Calculated properties

r2SCAN meta-GGA run on manganese silicon nitride (I-42d) finished: volume of the unit cell (16 atoms) = 169.0 Å³, volume per atom = 10.56 Å³
r²SCAN+rVV10 run on BeLi2Ge (F-43m) finished: volume of the unit cell (16 atoms) = 194.1 Å³, volume per atom = 12.13 Å³
r2SCAN meta-GGA run on FeMnDy (Imma) finished: volume of the unit cell (Z = 4) = 214.1 Å³
r2SCAN meta-GGA run on Sm3LiSiTe3S4 (P63) finished: volume of the unit cell (24 atoms) = 595.4 Å³
revTPSS run on PbHf3 (Pm-3m) finished: volume of the unit cell = 86.25 Å³, number of formula units Z = 1, volume per atom = 21.56 Å³
r²SCAN+rVV10 run on C9H5Cl2NO (P2/c) finished: volume of the unit cell = 814.3 Å³, number of atoms in the cell = 72
rMS-RPBEl run on SnPtYLi (F-43m) finished: volume of the unit cell (16 atoms) = 301.3 Å³, volume per atom = 18.83 Å³
r2SCAN meta-GGA run on AuTaS2 (P-6m2) finished: volume of the unit cell = 74.24 Å³, number of atoms in the cell = 4